## KZn3Sb2As in #129
r²SCAN+rVV10 results
cell volume (Z = 2): 341.3 Å³

## H12CuSiN2O6 in #2
rev-vdW-DF2 results
conventional cell volume: 150.2 Å³
number of formula units Z: 1

## In2AlGaO6 in #8
PBEsol results
unit-cell volume: 227.1 Å³
number of formula units Z: 2

## ZrNb7Ni in #44
PET-OMat-S (machine-learned potential) results
cell volume (Z = 2): 323.5 Å³

## Sr3AlN3 in #176
PW91 results
volume of the unit cell: 273.0 Å³
number of atoms in the cell: 14
volume per atom: 19.50 Å³

## rock-salt NaF in Fm-3m
PBEsol results
unit cell volume (Z = 4): 99.12 Å³

## YAgSe2 in #19
r²SCAN+rVV10 results
unit-cell volume (16 atoms): 392.2 Å³

## MgBe2(PO4)2 in #147
PBE0 results
cell volume V (13 atoms): 129.2 Å³

## ordered MnSe0.5Te0.5 in #10
r2SCAN results
unit cell volume: 89.84 Å³
number of atoms in the cell: 4
volume per atom: 22.46 Å³

## YCuS2 in Cm
BLYP results
unit cell volume (8 atoms): 175.6 Å³
volume per atom: 21.96 Å³

## Hf3Pt12Zn in #123
r2SCAN results
cell volume: 252.0 Å³
number of atoms in the cell: 16

## Rh2Al3 in #164
PBEsol results
cell volume V (Z = 1): 75.92 Å³

## TaO2 in #61
r2SCAN results
unit cell volume: 278.2 Å³
number of atoms in the cell: 24

## CsSnP in P63mc
r2SCAN results
unit cell volume (6 atoms): 203.3 Å³
volume per atom: 33.88 Å³

## trigonal Cs3Sb2Cl9 in #150
r²SCAN+rVV10 results
volume of the unit cell: 449.4 Å³
number of formula units Z: 1
volume per atom: 32.10 Å³

## Rb2ZrClI2Br3 in #42
PET-MAD-S 1.6 (machine-learned potential) results
unit-cell volume: 1337 Å³
number of atoms in the cell: 36
volume per atom: 37.14 Å³